Calculated properties

Task: estimate the HSE06+D3(BJ) result for As4Te3 (R-3m) (remark: doubtful: it includes the strain energy of another functional's geometry).
Answer: E_f 0.06 eV atom⁻¹

Task: estimate the SCAN result for PbHfO3 (Pbam).
Answer: E_f -2.70 eV atom⁻¹